crystal; space group; functional; formation energy [eV/atom]; measured
NiAs-type IrSb; -; r2SCAN+rVV10; -0.2; -
ZrCl2 (zirconium(II) chloride); Pnma, #62; r2SCAN+rVV10; -2.0; ZrCl2 (phase not stated): formation enthalpy -502 kJ/mol (298.15 K)
Al2CuNi; Fm-3m, #225; DFT-PBE; -0.4; -
IPb2PdTl; P4/mmm, #123; r2SCAN+rVV10; -0.1; -
Au2CdTi; Fm-3m, #225; DFT-r2SCAN; -0.3; -
EuMgPt; Pnma; DFT-r2SCAN; -0.9; -
HfZrPdH2; I4mm; DFT-r2SCAN; -0.6; -